Computed values

According to hybrid DFT (HSE06), FeTe3 (P21/m) has a theoretical band gap of 0.00 eV.

According to hybrid DFT (HSE06), Gd3Lu5O12 (P1) has a theoretical band gap of 5.14 eV.